DFT results

According to r²SCAN, Pt5AgSi [P4/mmm, tetragonal] has a plasma energy of 6.1 eV, a root mean square Fermi speed of 0.56 ×10⁶ m/s, a states of both spins at Fermi level of 0.70 per eV per atom, an electron phonon coupling lambda of 0.43, a transport electron phonon coupling of 0.42 and a phonon energy below which half of the transport coupling lies of 11 meV.